Calculated properties

With r2SCAN, we obtain for Nb3Ti3Ge2Si (space group P-62m, No. 189) a wavelength of the dip in reflectivity of 440 nm and a dip reflectance of 41 %.

With r2SCAN, we obtain for Au3CuSc2 (space group P4mm, No. 99) a wavelength of the dip in reflectivity of 700 nm and a dip reflectance of 43 %.

Calculations on IrRhHf2 (space group Cmcm, No. 63) with r2SCAN yield a wavelength of the dip in reflectivity of 420 nm and a dip reflectance of 42 %.

With r2SCAN, we obtain for SnRu3Hf2 (space group P4/mmm, No. 123) a wavelength of the dip in reflectivity of 570 nm and a dip reflectance of 46 %.

With r2SCAN, we obtain for Zn4Pd4La3 (space group Immm, No. 71) a wavelength of the dip in reflectivity of 450 nm and a dip reflectance of 44 %.

With r2SCAN, we obtain for Au7Ba2Ge (space group P-4m2, No. 115) a wavelength of the dip in reflectivity of 740 nm and a dip reflectance of 53 %.

Calculations on CuRhLa2Ge2 (space group P-6m2, No. 187) with r2SCAN yield a wavelength of the dip in reflectivity of 500 nm and a dip reflectance of 35 %.

With r2SCAN, we obtain for Zn2AgBa2 (space group Amm2, No. 38) a wavelength of the dip in reflectivity of 630 nm and a dip reflectance of 57 %.

Calculations on ZrScAs (space group P4/nmm, No. 129) with r2SCAN yield a wavelength of the dip in reflectivity of 570 nm and a dip reflectance of 37 %.

With r2SCAN, we obtain for Al4AgCa2Si3 (space group P-4m2, No. 115) a wavelength of the dip in reflectivity of 570 nm and a dip reflectance of 52 %.

Calculations on HfZrCoIr (space group F-43m) with r2SCAN yield a wavelength of the dip in reflectivity of 620 nm and a dip reflectance of 43 %.

Calculations on In5Ir2Sr (space group Immm, No. 71) with r2SCAN yield a wavelength of the dip in reflectivity of 700 nm and a dip reflectance of 54 %.